r2SCAN predicts that tetragonal Mn2Li3As2 [P4mm] has a unit cell volume of 110.0 Å³, a number of atoms in the cell of 7 and a volume per atom of 15.71 Å³.